Calculated properties

| Compound | Functional | Unit cell volume [Å³] | Number of atoms in the cell |
|---|---|---|---|
| CdI2-type germanium disulfide | HSE06+D3 | 56.16 | 3 |